Calculated properties

Formula & Symmetry & Case & Functional & Remark & Result \\
\hline
LaPt3Ga5 & Pnma & - & r2SCAN & - & average net Bader charge per La atom 1.64 e; average net Bader charge per Pt atom -1.40 e; average net Bader charge per Ga atom 0.51 e \\
AgFeCl3 & C2/m & - & r2SCAN+U+rVV10 & - & in-plane electron mass 1.8 m0; electron density-of-states effective mass 5.5 m0; N$_{C}$ (300 K) 3.2e+20 cm⁻³; energy separation to the next conduction band of the same spin 0.10 eV; hole effective mass m$_{p}$* 18 m0; in-plane hole mass 12 m0 \\
Na$_{3}$InCl$_{6}$ & P$\bar{3}$1c & (0001) face, Na-terminated, with 3 Cl beneath & r2SCAN+rVV10 & - & change in distance of the outermost Na atoms from the slab midplane on relaxation -1.88 Å \\
Co$_{2}$Ag$_{3}$Al$_{3}$ & P4/mmm & - & PBEsol & - & DOS near E$_{F}$ (about ±0.2 eV) 0.486 states/eV per atom; spin polarization P close to the Fermi level 5.95 %; highest spin moment of any atom 0.510 μ_B \\
Rb$_{3}$AgI$_{4}$ & Cmmm & - & HSE06 & - & computed VBM–CBM gap 3.6 eV \\
Hf2SbAs & P63/mmc & - & r2SCAN & - & electric field gradient (EFG) V$_{zz}$ at hafnium nuclei -6.21 ×10²¹ V/m²; quadrupole asymmetry parameter for hafnium 0.00; absolute value of the nuclear quadrupole coupling constant of hafnium 506 MHz; highest zero-field quadrupole resonance frequency of the Hf nuclei 109 MHz; electric field gradient (EFG) V$_{zz}$ at antimony nuclei -2.62 ×10²¹ V/m²; quadrupole asymmetry parameter for antimony 0.00 \\
hexagonal cadmium sulfide & - & Cd self-interstitial (Cd$_{i}$) & r2SCAN+rVV10 with HSE06 band edges & further charges may be stable & ZPL position for hole capture by a center of charge +1 1.82 eV; relaxation energy for hole capture in charge state +1 0.52 eV; mean energy of the phonons coupled to hole capture by a centre of charge +1 23 meV; Huang–Rhys factor (lower bound) for hole capture in the +1 charge state 22.7; classical NMP hole-capture barrier (initial charge state +1) 0.81 eV; emission peak energy for radiative hole capture in charge state +1 1.30 eV \\
MgAs$_{2}$ & I4$_{1}$22 & Se at the As position (Se$_{As}$), growth conditions most conducive to defect formation & r2SCAN with HSE06 band edges & - & defect formation energy at the valence band maximum (q = +1) 0.72 eV; defect formation energy at the valence band maximum (q = 0) 1.96 eV; defect formation energy at the valence band maximum (q = -1) 3.36 eV; defect formation energy at the valence band maximum (q = -2) 5.29 eV; defect formation energy at the valence band maximum (q = -3) 6.83 eV \\